[r2SCAN+rVV10] SrCuThSe4 in P21/m: electric field gradient V_zz at Sr = 2.01 ×10²¹ V/m², EFG asymmetry parameter η at the Sr site = 0.25, unsigned quadrupole coupling constant (QCC) of Sr = 14.8 MHz, highest-frequency Sr NQR line = 2.45 MHz, electric field gradient V_zz at Cu = -3.86 ×10²¹ V/m², EFG asymmetry parameter η at the Cu site = 0.95
[DFT-r2SCAN] BaCa2Zn in P4/mmm: electric field gradient V_zz at Ba = -13.4 ×10²¹ V/m², EFG asymmetry parameter η at the Ba site = 0.00, unsigned quadrupole coupling constant (QCC) of Ba = 76.4 MHz, highest-frequency Ba NQR line = 38.2 MHz
[DFT-r2SCAN] CaSc2Zn9 in R-3m: electric field gradient V_zz at Ca = 0.76 ×10²¹ V/m², EFG asymmetry parameter η at the Ca site = 0.00, unsigned quadrupole coupling constant (QCC) of Ca = 0.751 MHz, highest-frequency Ca NQR line = 0.161 MHz, electric field gradient V_zz at Sc = 0.80 ×10²¹ V/m², EFG asymmetry parameter η at the Sc site = 0.00
[DFT-r2SCAN] Sc2Fe2C3 in C2/m: electric field gradient V_zz at Sc = -3.63 ×10²¹ V/m², EFG asymmetry parameter η at the Sc site = 0.99, unsigned quadrupole coupling constant (QCC) of Sc = 19.3 MHz, highest-frequency Sc NQR line = 3.69 MHz, electric field gradient V_zz at Fe = 3.76 ×10²¹ V/m², EFG asymmetry parameter η at the Fe site = 0.77
[DFT-r2SCAN] La2Ir3Al9 in C2/c: electric field gradient V_zz at La = -1.59 ×10²¹ V/m², EFG asymmetry parameter η at the La site = 0.67, unsigned quadrupole coupling constant (QCC) of La = 7.90 MHz, highest-frequency La NQR line = 1.61 MHz
[DFT-r2SCAN] FeCo3Ir in C2/m: electric field gradient V_zz at Fe = -2.15 ×10²¹ V/m², EFG asymmetry parameter η at the Fe site = 0.48
[r2SCAN+U] AlCrTiO6 in P42nm: electric field gradient V_zz at Al = 0.50 ×10²¹ V/m², EFG asymmetry parameter η at the Al site = 0.77, unsigned quadrupole coupling constant (QCC) of Al = 1.79 MHz, highest-frequency Al NQR line = 0.492 MHz, electric field gradient V_zz at Cr = 6.31 ×10²¹ V/m², EFG asymmetry parameter η at the Cr site = 0.07
[DFT-r2SCAN] Ni3AuZn2 in P4/mmm: electric field gradient V_zz at Zn = 0.37 ×10²¹ V/m², EFG asymmetry parameter η at the Zn site = 0.00, unsigned quadrupole coupling constant (QCC) of Zn = 1.10 MHz, highest-frequency Zn NQR line = 0.329 MHz
[DFT-r2SCAN] Ca6AsP2N in P21/c: electric field gradient V_zz at As = 6.76 ×10²¹ V/m², EFG asymmetry parameter η at the As site = 0.67, unsigned quadrupole coupling constant (QCC) of As = 50.8 MHz, highest-frequency As NQR line = 27.2 MHz, electric field gradient V_zz at P = -1.65 ×10²¹ V/m², EFG asymmetry parameter η at the P site = 0.63
[DFT-r2SCAN] Y4MgAgAl2 in R-3m: electric field gradient V_zz at Al = -0.04 ×10²¹ V/m², EFG asymmetry parameter η at the Al site = 0.00, unsigned quadrupole coupling constant (QCC) of Al = 0.144 MHz, highest-frequency Al NQR line = 0.043 MHz
[DFT-r2SCAN] Sr2MgSnO5 in Cmc21: electric field gradient V_zz at Mg = 3.02 ×10²¹ V/m², EFG asymmetry parameter η at the Mg site = 0.51, unsigned quadrupole coupling constant (QCC) of Mg = 14.5 MHz, highest-frequency Mg NQR line = 4.17 MHz, electric field gradient V_zz at Sn = 11.4 ×10²¹ V/m², EFG asymmetry parameter η at the Sn site = 0.94
[r2SCAN+U] Ga2NpCl6 in P42/mnm: electric field gradient V_zz at Ga = 1.14 ×10²¹ V/m², EFG asymmetry parameter η at the Ga site = 0.84, unsigned quadrupole coupling constant (QCC) of Ga = 4.71 MHz, highest-frequency Ga NQR line = 2.62 MHz
[DFT-r2SCAN] Pr2Co14Al3 in R-3m: electric field gradient V_zz at Al = 2.19 ×10²¹ V/m², EFG asymmetry parameter η at the Al site = 0.44, unsigned quadrupole coupling constant (QCC) of Al = 7.77 MHz, highest-frequency Al NQR line = 2.25 MHz
[DFT-r2SCAN] Ni4ZnGa in C2/m: electric field gradient V_zz at Zn = 2.46 ×10²¹ V/m², EFG asymmetry parameter η at the Zn site = 0.26, unsigned quadrupole coupling constant (QCC) of Zn = 7.25 MHz, highest-frequency Zn NQR line = 2.15 MHz, electric field gradient V_zz at Ga = 4.13 ×10²¹ V/m², EFG asymmetry parameter η at the Ga site = 0.31
[DFT-r2SCAN] EuZr4(PO4)6 in R-3: electric field gradient V_zz at Eu = -25.3 ×10²¹ V/m², EFG asymmetry parameter η at the Eu site = 0.00, unsigned quadrupole coupling constant (QCC) of Eu = 552 MHz, highest-frequency Eu NQR line = 166 MHz, electric field gradient V_zz at P = 0.84 ×10²¹ V/m², EFG asymmetry parameter η at the P site = 0.78
[DFT-r2SCAN] Mg3Pd4Sn in I4/mmm: electric field gradient V_zz at Pd = -0.85 ×10²¹ V/m², EFG asymmetry parameter η at the Pd site = 0.78, unsigned quadrupole coupling constant (QCC) of Pd = 13.5 MHz, highest-frequency Pd NQR line = 3.71 MHz
[r2SCAN+rVV10] Li2HfI6 in R-3: electric field gradient V_zz at Li = -0.007 ×10²¹ V/m², EFG asymmetry parameter η at the Li site = 0.00, unsigned quadrupole coupling constant (QCC) of Li = 0.0068 MHz, highest-frequency Li NQR line = 0.0034 MHz, electric field gradient V_zz at Hf = -1.18 ×10²¹ V/m², EFG asymmetry parameter η at the Hf site = 0.00
[DFT-r2SCAN] Ba2In2Ge2As in C2/m: electric field gradient V_zz at Ba = 5.49 ×10²¹ V/m², EFG asymmetry parameter η at the Ba site = 0.45, unsigned quadrupole coupling constant (QCC) of Ba = 31.3 MHz, highest-frequency Ba NQR line = 16.2 MHz, electric field gradient V_zz at In = -10.0 ×10²¹ V/m², EFG asymmetry parameter η at the In site = 0.10
[r2SCAN+rVV10] SrGdAgTe2Se in Cmcm: electric field gradient V_zz at Gd = -3.14 ×10²¹ V/m², EFG asymmetry parameter η at the Gd site = 0.87, unsigned quadrupole coupling constant (QCC) of Gd = 96.4 MHz, highest-frequency Gd NQR line = 53.9 MHz, electric field gradient V_zz at Te = 13.8 ×10²¹ V/m², EFG asymmetry parameter η at the Te site = 0.02
[r2SCAN+rVV10] CsYTiSe4 in P21/m: electric field gradient V_zz at Ti = -2.49 ×10²¹ V/m², EFG asymmetry parameter η at the Ti site = 0.88, unsigned quadrupole coupling constant (QCC) of Ti = 14.9 MHz, highest-frequency Ti NQR line = 2.93 MHz
[DFT-r2SCAN] Zr4AuGeC2 in P-6m2: electric field gradient V_zz at Ge = -21.6 ×10²¹ V/m², EFG asymmetry parameter η at the Ge site = 0.00, unsigned quadrupole coupling constant (QCC) of Ge = 102 MHz, highest-frequency Ge NQR line = 17.0 MHz, EFG asymmetry parameter η at the C site = 0.00
[DFT-r2SCAN] ScHf2Ga2 in P4/mbm: electric field gradient V_zz at Sc = 1.69 ×10²¹ V/m², EFG asymmetry parameter η at the Sc site = 0.00, unsigned quadrupole coupling constant (QCC) of Sc = 8.99 MHz, highest-frequency Sc NQR line = 1.93 MHz, electric field gradient V_zz at Hf = 9.36 ×10²¹ V/m², EFG asymmetry parameter η at the Hf site = 0.09
[DFT-r2SCAN] TaPd6Ga in P4/mmm: electric field gradient V_zz at Ta = 1.41 ×10²¹ V/m², EFG asymmetry parameter η at the Ta site = 0.00, unsigned quadrupole coupling constant (QCC) of Ta = 108 MHz, highest-frequency Ta NQR line = 23.1 MHz, electric field gradient V_zz at Ga = 0.43 ×10²¹ V/m², EFG asymmetry parameter η at the Ga site = 0.00
[DFT-r2SCAN] LaYNi4 in F-43m: electric field gradient V_zz at La = 0.00 ×10²¹ V/m², electric field gradient V_zz at Y = 0.00 ×10²¹ V/m², electric field gradient V_zz at Ni = -3.13 ×10²¹ V/m², EFG asymmetry parameter η at the Ni site = 0.00, unsigned quadrupole coupling constant (QCC) of Ni = 12.2 MHz, highest-frequency Ni NQR line = 6.12 MHz